Simulation summary

Cs4SrCaMg2Bi4 in Fmm2 was studied in r²SCAN, where its conventional cell volume equals 2075 Å³ and its number of atoms in the cell equals 48.

Within r²SCAN, CrCo2 in No. 194 is found to have a conventional cell volume (6 atoms) of 62.38 Å³.

Within HSE12s, CaMgZn in No. 107 (remark: doubtful: it relaxed to a cell whose proportions differ from the given one's by over 8%) is found to have a conventional cell volume of 149.4 Å³ and a number of formula units Z of 2.

CaFe2Si4O12 in No. 5 was studied in PBEsol (remark: not the ground state), where its conventional cell volume equals 432.0 Å³ and its number of atoms in the cell equals 38.

TaMo8 in I4/mmm was studied in r²SCAN, where its conventional cell volume equals 286.5 Å³ and its number of atoms in the cell equals 18.

Within r2SCAN+U, magnesium cobalt diphosphate (MgCoP2O7) in No. 2 is found to have a conventional cell volume of 247.3 Å³ and a number of atoms in the cell of 22.

GaAl5P3Sb3 in No. 25 was studied in PET-MAD-S 1.6 (machine-learned potential), where its conventional cell volume equals 294.7 Å³ and its number of formula units Z equals 1.

In2CrWO8 in No. 65 was studied in r2SCAN+U, where its conventional cell volume equals 281.0 Å³ and its number of atoms in the cell equals 24.

Within PBEsol, calcium nitride chloride (Ca2NCl) in No. 164 is found to have a conventional cell volume of 74.72 Å³ and a number of formula units Z of 1.

half-Heusler TiPdSb was studied in r²SCAN, where its conventional cell volume equals 241.3 Å³ and its number of formula units Z equals 4.

alpha-germanium monotelluride was studied in r2SCAN+D4, where its conventional cell volume (hexagonal axes, Z = 3) equals 167.9 Å³.

Cd2HgSe2S in No. 156 was studied in PBE, where its conventional cell volume equals 346.4 Å³ and its number of formula units Z equals 2.

full-Heusler FeCo2Ge was studied in SevenNet-0 (machine-learned potential), where its conventional cell volume (Z = 4) equals 188.5 Å³.

Ag4TaNb3O12 in No. 229 was studied in PBEsol, where its conventional cell volume equals 493.1 Å³, its number of atoms in the cell equals 40 and its volume per atom equals 12.33 Å³.

La3W2N6 in I4/mmm was studied in r²SCAN, where its conventional cell volume (Z = 2) equals 320.8 Å³.

Within r²SCAN, SrPbW2O8 in I-4 is found to have a conventional cell volume of 358.4 Å³, a number of formula units Z of 2 and a volume per atom of 14.93 Å³.